Calculated properties

crystal & symmetry & theory & remark & result \\
\hline
Zn2PBr & P3m1 & DFT (LDA) & - & unit cell volume (4 atoms) 87.19 Å³ \\
NaBiTi$_{2}$O$_{6}$ & R3, #146 & DFT (r2SCAN) & - & unit cell volume (hexagonal axes, 30 atoms) 352.3 Å³ \\
Ca3Hg2P4 & C2/m & hybrid DFT (HSE06) & - & unit cell volume 401.1 Å³; number of atoms in the cell 18 \\
BeCuP & F$\bar{4}$3m, #216 & DFT (r2SCAN) & - & unit cell volume (12 atoms) 151.0 Å³ \\
PtNi$_{3}$Cu$_{3}$Al & R3m, #160 & DFT (r2SCAN) & - & unit cell volume (hexagonal axes) 283.8 Å³; number of atoms in the cell 24; volume per atom 11.82 Å³ \\
NbNi$_{2}$Rh & Pmmn, #59 & DFT (r2SCAN) & - & unit cell volume (8 atoms) 103.1 Å³ \\
InAl$_{3}$P$_{3}$As & Pmm2, #25 & DFT (r2SCAN) & - & unit cell volume 178.6 Å³; number of formula units Z 1 \\
BiPO$_{4}$ & P3$_{1}$21, #152 & DFT-PBE & - & unit cell volume (18 atoms) 245.3 Å³ \\
B2SbAs & P-4m2 & MACE-MPA-0 (machine-learned potential) & - & unit cell volume (12 atoms) 193.3 Å³ \\
Rb2SiF6 & P-3m1 & DFT (r2SCAN) & - & unit cell volume (Z = 1) 134.4 Å³ \\
Y$_{2}$CuSn & P4/mmm, #123 & hybrid DFT (HSE06) & - & unit cell volume 97.03 Å³; number of formula units Z 1; volume per atom 24.26 Å³ \\
HfMoCN & P3m1, #156 & DFT (r2SCAN) & - & unit cell volume (Z = 1) 44.64 Å³ \\
PbSnSTe & Cm, #8 & DFT-PBEsol & - & unit cell volume (Z = 2) 225.4 Å³; volume per atom 28.18 Å³ \\
BiInSe$_{2}$ & C2, #5 & r²SCAN+rVV10 & - & unit cell volume 1005 Å³; number of formula units Z 8; volume per atom 31.42 Å³ \\
Ca$_{3}$SbN & Cmcm, #63 & DFT (r2SCAN) & - & unit cell volume 476.2 Å³; number of formula units Z 4 \\
Na4Ag2PSb & Amm2 & PET-OMat-S (machine-learned potential) & - & unit cell volume 393.4 Å³; number of formula units Z 2 \\
Pb6C5Ge & P3m1 & DFT (LDA) & - & unit cell volume (Z = 1) 225.5 Å³ \\
Ag12Cd5AlSn5MoTe12Se12 & C2 & r²SCAN+rVV10 & - & unit cell volume 2852 Å³; number of atoms in the cell 96 \\
LiCuZn$_{2}$ & Immm, #71 & DFT (r2SCAN) & - & unit cell volume (8 atoms) 101.9 Å³ \\
cubic spinel Mn$_{3}$O$_{4}$ & - & DFT-PBEsol & - & unit cell volume 586.8 Å³; number of formula units Z 8 \\
BeHgCdTe$_{3}$ & Imm2, #44 & revPBE0 & - & unit cell volume (12 atoms) 373.6 Å³; volume per atom 31.14 Å³ \\
AsSI & Pna2$_{1}$, #33 & r²SCAN+rVV10 & - & unit cell volume 349.7 Å³; number of atoms in the cell 12; volume per atom 29.14 Å³ \\
fcc Ar & Fm-3m & rVV10 & doubtful: two programs disagree under rVV10 & unit cell volume (4 atoms) 138.3 Å³ \\
Ru$_{2}$USi$_{2}$ & I4/mmm & DFT (r2SCAN) & - & unit cell volume (Z = 2) 165.7 Å³ \\
AuNiIn & F-43m & BEEF-vdW & - & unit cell volume (12 atoms) 246.8 Å³ \\
CuScTe$_{2}$ & P3m1, #156 & DFT (r2SCAN) & - & unit cell volume (Z = 1) 103.8 Å³ \\
α-Co & P6$_{3}$/mmc, #194 & PET-OMat-S (machine-learned potential) & - & unit cell volume 21.60 Å³; number of atoms in the cell 2 \\
Ba$_{2}$LaAg$_{3}$O$_{7}$ & Pmmm, #47 & DFT-PBE & - & unit cell volume (13 atoms) 213.9 Å³; volume per atom 16.46 Å³ \\
CuSe$_{2}$Cl & P2$_{1}$/c, #14 & r²SCAN+rVV10 & - & unit cell volume (16 atoms) 372.3 Å³ \\
MgZn$_{5}$O$_{6}$ & C222, #21 & DFT (r2SCAN) & - & unit cell volume 284.5 Å³; number of atoms in the cell 24 \\
ZnHfO$_{3}$ & Amm2, #38 & PBE0+SOC & - & unit cell volume 170.3 Å³; number of formula units Z 2 \\
NaLi$_{2}$ScP$_{2}$ & P$\bar{3}$m1, #164 & DFT (r2SCAN) & - & unit cell volume (Z = 1) 100.5 Å³ \\